Computed values

[r2SCAN+rVV10 with HSE06 band edges] HgCdS2 (Pmn21), Sm on Hg's site, in the growth that favours it most: formation energy with the Fermi level at midgap = 0.60 eV
[r2SCAN with HSE06 band edges] La4Al2O9 (P21/c), O vacancy, site 4e at 0.43 0 0.11, in the growth that favours it most (remark: further charges may be stable): formation energy with the Fermi level at midgap = -1.16 eV
[r2SCAN+rVV10 with HSE06 band edges] Al₃AgAs₂Te₂ (#115), F on the Te site (F_Te), under the most favorable growth conditions for the defect: formation energy with the Fermi level at midgap = 1.49 eV
[r2SCAN with HSE06 band edges] 3R-RhAgO₂, Sr on the Ag site (Sr_Ag), under the most favorable growth conditions for the defect (remark: further charges may be stable): formation energy with the Fermi level at midgap = 3.07 eV